Simulation summary

At the r2SCAN level, Bi in place of Ge or Si at the interface of Si0.75Ge0.25 on Si(110) (0.6×10¹⁴ per cm²) (remark: the alloy is an ordered stand-in) shows a segregation energy (from the interior of Si) of -0.04 eV and a segregation energy (from the interior of Si0.75Ge0.25) of 0.00 eV.

At the HSE06 level, the Al₀.₂₅Ga₀.₇₅N/GaN(0001) heterostructure with an interfacial N atom replaced by C (2.85×10¹⁴ atoms/cm²) shows a segregation energy (from the interior of GaN) of -0.01 eV, a segregation energy (from the interior of Al0.25Ga0.75N) of -0.32 eV and a partition energy (inside Al0.25Ga0.75N less inside GaN) of 0.32 eV.